Calculated properties

Calculations on Cu<sub>3</sub>ZnAl<sub>2</sub> in Cmmm, No. 65 with DFT-PBEsol yield a density of states within about 0.4 eV of the Fermi level of 0.192 states/eV per atom and an energy relative to the Imma order of -0.277 meV/atom.
Calculations on Al<sub>3</sub>SbTe<sub>6</sub> in P-31c, No. 163 with DFT-r2SCAN yield a formation energy of -0.44 eV per atom.